First-principles data

1. hollandite RbCr4O8: r2SCAN+U first-neighbor distance r(Cr–O) 1.88 Å, first-neighbor distance r(Rb–O) 2.93 Å
2. Zr3TiZn8 (P3m1): r2SCAN nearest-neighbour spacing d(Zn–Zn) 2.51 Å, first-neighbor distance r(Zr–Zn) 2.96 Å, first-neighbor distance r(Ti–Zn) 3.00 Å
3. TiNiRhGa (F-43m): r2SCAN first-neighbor distance r(Ni–Ga) 2.59 Å, first-neighbor distance r(Ti–Rh) 2.59 Å
4. C12H8Cl2CoN4S2 (P-1): r2SCAN+rVV10 first-neighbor distance r(C–H) 1.08 Å, first-neighbor distance r(C–N) 1.17 Å, nearest-neighbour spacing d(C–C) 1.38 Å, first-neighbor distance r(C–S) 1.62 Å, first-neighbor distance r(C–Cl) 1.72 Å, first-neighbor distance r(Co–N) 1.88 Å